Computed values

Q: What does r²SCAN give for HfNiCu (Cmmm, No. 65)?
A: The σ$_{abs}$/V for a small spherical nanoparticle in water at λ = 400–700 nm is 9.4 μm²/μm³ and the σ$_{abs}$/V for a small spherical nanoparticle in water at λ = 700–1350 nm is 6.3 μm²/μm³.

Q: What does r²SCAN give for Ti$_{5}$Si$_{4}$ (Pnma, No. 62)?
A: The volume per atom is 15.1 A^3/atom.

Q: What does r2SCAN with HSE06 band edges give for Cu on the Al site in chalcopyrite CuAlS$_{2}$ (in the growth that favours it most)?
A: The charge-state -2 formation energy (E$_{F}$ at the VB maximum) is 3.19 eV.

Q: What does r²SCAN give for Ti$_{2}$Nb$_{2}$C$_{3}$ (C2/m, No. 12)?
A: The heat of formation is -0.81 eV per atom.

Q: What does HSE06 give for AcScTeO6 (P312)?
A: The theoretical direct band gap is 4.79 eV, the theoretical band gap with SOC is 4.72 eV and the theoretical direct gap E$_{g}$,dir with spin-orbit coupling included is 4.72 eV.

Task: estimate the r²SCAN result for Zn$_{2}$In$_{2}$O$_{5}$ (R3m, No. 160) (remark: signs depend on the cell's orientation).
Answer: EO coefficient r33 1.52 pm/V, EO coefficient r22 -0.56 pm/V, EO coefficient r13 0.50 pm/V and EO coefficient r51 0.00 pm/V

Task: estimate the r2SCAN+U result for MgFeO(PO$_{4}$) (Cc, No. 9).
Answer: distance to the convex hull 67 meV per atom and mass density 3.60 g cm⁻³

Q: What does r2SCAN+rVV10 with HSE06 band edges give for the tetragonal SrO$_{2}$(001)/cubic Mg$_{2}$Sn(111) interface?
A: The valence band offset E$_{v}$(SrO$_{2}$) − E$_{v}$(Mg$_{2}$Sn) is -3.24 eV and the conduction band offset E$_{c}$(SrO$_{2}$) − E$_{c}$(Mg$_{2}$Sn) is 1.43 eV.

Task: estimate the r²SCAN result for Ti$_{5}$NiSb$_{2}$ (I4/mcm, No. 140).
Answer: heat of formation -0.51 eV per atom

Q: What does r2SCAN with HSE06 band edges give for a Ti substitutional on Ta in wolframite-type GaTaO$_{4}$ (remark: further charges may be stable)?
A: The transition level ε(-/0) measured from the VBM is 1.16 eV, the transition level ε(-/0) measured down from the CBM is 3.99 eV, the transition level ε(2-/-) measured from the VBM is 4.99 eV and the transition level ε(2-/-) measured down from the CBM is 0.15 eV.

Q: What does HSE06 give for Ag$_{3}$TaS$_{4}$ (P$\bar{4}$3m, No. 215)?
A: The theoretical band gap E$_{g}$ is 2.75 eV.

Q: What does r2SCAN+U give for Y$_{3}$VO$_{6}$ (R$\bar{3}$, No. 148) (at 300 K)?
A: The median heat-carrier MFP is 24 nm, the v$_{median}$ of heat-carrying phonons is 3.2 km s⁻¹ and the τ$_{median}$ of heat-conducting phonons is 6.7 ps.

Task: estimate the HSEsol result for Ga$_{5}$N$_{2}$PAs$_{2}$ (R3m, No. 160).
Answer: DOS near E$_{F}$ (about ±0.2 eV) 0.050 states/eV per atom

Task: estimate the r2SCAN+rVV10 with HSE06 band edges result for a vacancy on the Mo sublattice in WMoS$_{4}$ (Amm2, No. 38) (remark: further charges may be stable).
Answer: zero-phonon transition energy for hole capture by the q = -2 defect 0.87 eV, relaxation energy for hole capture in charge state -2 0.05 eV, luminescence peak if a centre of charge -2 captures a hole radiatively 0.82 eV and spectral width of the emission at T = 300 K (h⁺ capture, initial q = -2) 0.12 eV

Task: estimate the HSE06 result for a vacancy on the O sublattice in grossite (CaAl$_{4}$O$_{7}$) (site 4e at 0 0.47 0.25) (remark: further charges may be stable).
Answer: transition level ε(0/2+) measured from the VBM 3.33 eV and transition level ε(0/2+) measured down from the CBM 2.50 eV

Q: What does r2SCAN+rVV10 give for CsNpTe$_{2}$ (R$\bar{3}$m, No. 166)?
A: The μ$_{0M}$ is 0.28 T.

Task: estimate the r²SCAN result for La$_{6}$CuAu$_{5}$ (Immm, No. 71).
Answer: theoretical band gap with SOC 0.00 eV

Q: What does r²SCAN give for TaNi$_{9}$Sn$_{2}$ (P4/mmm, No. 123)?
A: The D(E$_{F}$) is 0.32 per eV per atom.

Task: estimate the PBEsol+DMFT result for Ni$_{2}$MnFe (P4/mmm, No. 123).
Answer: theoretical band gap E$_{g}$ 0.00 eV

Q: What does r²SCAN give for RhPtGa$_{4}$ (P4/mmm, No. 123)?
A: The Rh 4d contribution to N(E$_{F}$) in states per eV per Rh atom is 0.48, the Pt 5d contribution to N(E$_{F}$) in states per eV per Pt atom is 0.22, the Ga 4s contribution to N(E$_{F}$) in states per eV per Ga atom is 0.056 and the Ga 4p contribution to N(E$_{F}$) in states per eV per Ga atom is 0.32.

Task: estimate the HSE06 with r2SCAN's spin-orbit shift result for WSeTe on Mo0.25W0.75S2.
Answer: theoretical bandgap of Mo$_{0.25}$W$_{0.75}$S$_{2}$ 2.05 eV and theoretical bandgap of WSeTe 1.49 eV

Q: What does r2SCAN+rVV10 shifted to the HSE06 gap give for α-Mg3Bi2 (P-3m1)?
A: The RI at 589 nm (polarization ⊥ c) is 4.91 and the refractive index for 589 nm light polarised parallel to the c-axis is 4.98.

Task: estimate the r²SCAN result for Hf$_{3}$NiIr$_{2}$Al$_{3}$ (P$\bar{6}$2m, No. 189).
Answer: per-atom electron population of the occupied Al(3p) states 2.4 and E$_{F}$-referenced center of mass of the occupied Al 3p partial DOS -3.23 eV

Q: What does r²SCAN give for La$_{3}$PdPt$_{2}$ (R$\bar{3}$c, No. 167)?
A: The magnitude of e²qQ/h at the Pd site is 275 MHz and the highest-frequency Pd NQR line is 82.6 MHz.